formula & space group & theory & result \\
\hline
V$_{5}$MnBeSi & Pmm2 & r2SCAN meta-GGA & unit cell volume (Z = 1) 98.16 Å³ \\
LiB$_{4}$N$_{4}$ & C2/m & r²SCAN+rVV10 & conventional cell volume 483.8 Å³; number of atoms in the cell 54 \\
NaI & F$\bar{4}$3m & RPBE & volume of the conventional unit cell 390.5 Å³; number of atoms in the cell 8; volume per atom 48.81 Å³ \\
MgZn$_{3}$Se$_{4}$ & Cm & PBE+D3 & volume of the conventional unit cell 385.5 Å³; number of formula units Z 2; volume per atom 24.10 Å³ \\
Au$_{3}$Sb$_{2}$ & Ibam & r2SCAN meta-GGA & volume of the conventional unit cell 451.0 Å³; number of atoms in the cell 20 \\
InAlPSb & Pmm2 & DFT (PBEsol) & unit cell volume 107.9 Å³; number of atoms in the cell 4 \\
Lu$_{2}$IrIn & Fm$\bar{3}$m & r2SCAN meta-GGA & cell volume 339.8 Å³; number of formula units Z 4; volume per atom 21.24 Å³ \\
Co$_{6}$BSn$_{2}$ & Fm$\bar{3}$m & SevenNet-0 (machine-learned potential) & unit-cell volume 436.6 Å³; number of formula units Z 4 \\
Y$_{2}$S & P4/nmm & MACE-MPA-0 (machine-learned potential) & cell volume V 154.9 Å³; number of formula units Z 2 \\
Ti$_{2}$Nb$_{2}$N$_{3}$ & I4/mmm & r2SCAN meta-GGA & cell volume V 158.8 Å³; number of atoms in the cell 14 \\
K$_{2}$BrCl & P4/mmm & PET-OMat-S (machine-learned potential) & volume of the unit cell 122.9 Å³; number of formula units Z 1 \\
C14 LaOs$_{2}$ & - & SCAN & unit cell volume (12 atoms) 225.0 Å³ \\
Cu$_{2}$SnSiP$_{4}$ & C2 & PET-OMAD-S (machine-learned potential) & conventional cell volume 304.2 Å³; number of formula units Z 2 \\
Sc$_{2}$MoS & R$\bar{3}$m & HSE06 hybrid DFT & volume of the unit cell (hexagonal axes) 223.5 Å³; number of atoms in the cell 12 \\
CuZnVO4 & I212121 & r²SCAN+U+rVV10 & unit cell volume 343.0 Å³; number of formula units Z 4 \\
CdZnSe$_{2}$ & P$\bar{4}$m2 & DFT (PBEsol) & unit cell volume 100.7 Å³; number of formula units Z 1; volume per atom 25.18 Å³ \\
BaLa$_{2}$In$_{2}$S$_{7}$ & Pbam & revPBE+D3 & volume of the conventional unit cell 570.2 Å³; number of atoms in the cell 24 \\
AuAl & Pnma & r²SCAN+rVV10 & unit cell volume (8 atoms) 136.6 Å³ \\
Pb$_{5}$Sn$_{2}$Te$_{7}$ & Immm & DFT (PBEsol) & volume of the conventional unit cell 918.1 Å³; number of atoms in the cell 28; volume per atom 32.79 Å³ \\
Sc$_{2}$SSe$_{2}$ & R$\bar{3}$m & rVV10 & unit-cell volume (hexagonal axes, Z = 3) 349.9 Å³ \\
HfSiC$_{2}$ & P3m1 & SevenNet-0 (machine-learned potential) & volume of the conventional unit cell (4 atoms) 51.61 Å³ \\
TaMo & C2/m & PET-OMAD-S (machine-learned potential) & conventional cell volume (12 atoms) 196.5 Å³ \\
CaMgAsBr & Pmm2 & PET-OMat-S (machine-learned potential) & volume of the conventional unit cell 133.6 Å³; number of formula units Z 1 \\
TiCuB & Cmcm & optB88-vdW & conventional cell volume 132.4 Å³; number of formula units Z 4; volume per atom 11.04 Å³ \\
Pd$_{6}$GeSi$_{2}$ & P$\bar{6}$2m & DFT (PBEsol) & volume of the unit cell 127.8 Å³; number of atoms in the cell 9 \\
CoNiAl$_{2}$ & I4/mmm & WC & volume of the unit cell (16 atoms) 186.0 Å³ \\
PdSeS & Pca2$_{1}$ & DFT (PBEsol) & volume of the unit cell 236.4 Å³; number of formula units Z 4 \\
ZrV2H2 & I-4 & DFT (PBE) & unit cell volume (20 atoms) 219.6 Å³ \\
NaAl(CO$_{3}$)(OH)$_{2}$ & Imma & r²SCAN+rVV10 & unit-cell volume 383.6 Å³; number of atoms in the cell 40 \\
In4NAs3 & Amm2 & DFT (PBEsol) & volume of the unit cell (Z = 2) 393.1 Å³ \\
BaFe2Se4 & I-4 & r²SCAN+rVV10 & volume of the conventional unit cell 406.1 Å³; number of formula units Z 2 \\
SrAl$_{4}$ & I4/mmm & r2SCAN meta-GGA & unit cell volume 222.5 Å³; number of atoms in the cell 10 \\